Computed values

Crystal, Space group, Theory, Remark, Magnetic moment [μB per formula unit]
MnPdH2, P4/mmm, DFT-r2SCAN, -, 0.00
Zn3PrBi2, P-3m1, DFT-PBEsol, another spin order may be lower, 2.54
Ba3B2V3O12, P-62m, PBE+U, another spin order may be lower, 3.0
IrGaSi, F-43m, DFT-PBEsol, -, 0.00